Computed values

| compound | symmetry | system | method | remark | result |
|---|---|---|---|---|---|
| AgZn3(CO3)4 | C2 | - | DFT-r2SCAN | - | 46 component of the elastic stiffness tensor in Voigt notation -14.4 GPa |
| trigonal rubidium yttrium zinc chloride (RbYZnCl6) | P-31c | - | r2SCAN+rVV10 | - | magnitude of C_Q(Cl) 11.1 MHz; max. NQR freq. (Cl) 6.33 MHz |
| orthorhombic SnSe (tin(II) selenide) | Fmm2 | - | r2SCAN+rVV10 | - | bare plasma frequency ω_pl 0.93 eV; √⟨v_F²⟩ 4.63 ×10⁵ m/s; bulk resistivity × electron mean free path 274 ×10⁻¹⁶ Ω m²; minimum plasma frequency 0.83 eV; maximum plasma frequency 1.06 eV; resistivity scaling figure of merit ρλ for the best axis 204 ×10⁻¹⁶ Ω m² |
| SrCaNi2As2 | P-3m1 | - | DFT-r2SCAN | - | interband imaginary permittivity ε″ at 3 eV 5.2; interband imaginary permittivity ε″ at 5 eV 5.4 |
| orthorhombic Ca-La-Rh compound Ca2LaRh | Cmcm | - | DFT-r2SCAN | - | temperature coefficient of resistivity at 300 K 0.34 % per K; volume resistivity at 77 K 13 μΩ cm; electrical resistivity ρ at 300 K of a 8 nm wire oriented along the most favourable of the three axes 98 μΩ cm; electronic mean free path λ at T = 300 K weighted by contribution to the current 8.3 nm; Drude scattering time τ at 300 K 26 fs; electronic thermal conductivity from the Wiedemann–Franz law at 300 K 12 W m-1 K-1 |
| hexagonal Ti4SnP2S | P-6m2 | - | DFT-r2SCAN | - | Ti-3d N(E_F) per eV per Ti atom 1.09; Sn-5s N(E_F) per eV per Sn atom 0.021; Sn-5p N(E_F) per eV per Sn atom 0.47; P-3p N(E_F) per eV per P atom 0.057; S-3p N(E_F) per eV per S atom 0.057 |
| Y4Ru3Rh | Pmmm | - | DFT-r2SCAN | - | unscreened Drude plasma energy 6.19 eV; minimum unscreened ħω_p over polarizations 5.89 eV; ħω of the lowest plasmon 11.55 eV; −Re(ε)/Im(ε) at a wavelength of 633 nm 0.17; solar absorptance of an opaque sample 41 %; daylight transmittance of a 10 nm film 39 % |
| RbAc2CoO5 | P4/mbm | - | r2SCAN+U | - | formation enthalpy -2.7 eV per atom |
| ZrMo2O6 | Pnnm | - | DFT-r2SCAN | - | density ρ 6.15 g/cm3; energy relative to competing phases 98 meV atom⁻¹; cohesion energy 6.33 eV per atom |
| Fm-3m ZrB12(100) on Pnma NdRhO3(100) | - | - | r2SCAN+rVV10 with HSE06 band edges | this method failed a lab check: a barrier's change between two metals on one substrate; 4f levels left out | n-SBH 0.903 eV; p-SBH 1.36 eV |
| cubic BaO (barium monoxide) | F-43m | - | DFT (LDA) | - | volume 24 A^3/atom |
| cubic Na-Sr-Tl-Sn compound NaSrTlSn | F-43m | - | DFT-r2SCAN | - | energy above the ground-state hull 52 meV atom⁻¹; cohesion energy 2.48 eV per atom; density ρ 5.94 g/cm3; heat of formation with spin-orbit effects included -0.439 eV per atom |
| SrNbF6 | R-3m | - | r2SCAN shifted to the HSE06 gap | - | calculated absorption onset relative to the band gap 0.10 eV; direct absorption onset at α = 10 μm⁻¹ 7.24 eV; α_dir(589 nm) 0.00 per μm; ideal PCE at 0.5 μm absorber thickness (direct transitions only) 2.5 % |
| orthorhombic Fe2GeO5 | Pbam | - | r2SCAN+U | - | magnetisation μ₀M with spins free to rotate 0.00 T; net magnetic moment per magnetic atom with unconstrained spin directions 0.00 μ_B |
| monoclinic zinc gold fluoride (ZnAuF6) | P2_1/c | - | DFT-r2SCAN | - | average volume of zinc atoms by Bader partitioning 8.5 Å^3; average volume of gold atoms by Bader partitioning 13.2 Å^3; average volume of fluorine atoms by Bader partitioning 14.1 Å^3 |
| cubic diamond (carbon) | - | interstitial carbon paired with aluminum at a substitutional site | DFT-HSE06 | Al_C–C_i(+2) has rearranged away from the named sites | transition level (2+/0) above E_v 1.19 eV; transition level (2+/0) below E_c 4.12 eV |